DFT results

compound; space group; system; method; remark; result
tetragonal Ba₂F₂BrI; #99; neutral bromine vacancy, cell size N_atoms = 24; DFT-r2SCAN; -; "mean outward shift of the defect site's first shell of neighbours -0.009 Å; largest shift of a host atom 0.051 Å"
cubic CdSc₂O₄; #227; -; DFT-r2SCAN; -; volume 13 Å³/atom
tetragonal CeAl₄C₄; #87; -; r2SCAN shifted to the HSE06 gap; -; "refractive index at 589 nm (across c) 3.62; refractive index at 589 nm (along c) 3.54"
Rb3LaNp2Te6; C2/m; -; r2SCAN+rVV10; -; site moments (Np) 3.86 μB
wollastonite (CaSiO₃); #2; silicon vacancy, 2i position, fractional coordinates 0.23, 0.55, 0.32; DFT-HSE06; further charges may be stable; "transition level above valence band (-1/-2) 3.56 eV; transition level below conduction band (-1/-2) 3.10 eV; transition level above valence band (-2/-3) 4.87 eV; transition level below conduction band (-2/-3) 1.80 eV; transition level above valence band (-3/-4) 5.04 eV; transition level below conduction band (-3/-4) 1.63 eV"
CrSCl; -; 2D slab, 180°-twisted bilayer, Cl-on-Cr stacking; TM; -; calculated band gap 1.1 eV
orthorhombic BaAsF; #63; -; HSE06 + SOC; -; "undoped Seebeck coefficient (c, 300 K) -1 μV/K; undoped Seebeck coefficient (c, 600 K) 1 μV/K; undoped Seebeck coefficient (c, 900 K) 1 μV/K"
orthorhombic LaCuAs₂; #42; -; DFT-r2SCAN; -; states at the Fermi level 0.17 per eV per atom
Fe2IrCl8; Cm; -; r2SCAN+U+rVV10; -; calculated band gap 1.0 eV
MgHf4N5; I4/m; -; DFT-r2SCAN; -; "daylight through a 10 nm film 61 %; width of hyperbolic range 0.00 eV; mean interband ε2 from 800 to 2500 nm 11"
Zr2N2O; C2/m; +1% biaxial strain in the (100) plane; MACE-MPA-0 (machine-learned potential); -; volume 13 Å³/atom
cubic YSc₃O₆; #206; p-type conduction; HSE06 + SOC; -; "Seebeck coefficient at 900 K (doping 1e+18 per cm³) 814 μV/K; Seebeck coefficient at 900 K (doping 1e+19 per cm³) 616 μV/K; Seebeck coefficient at 900 K (doping 1e+20 per cm³) 417 μV/K; Seebeck coefficient at 900 K (doping 1e+21 per cm³) 218 μV/K"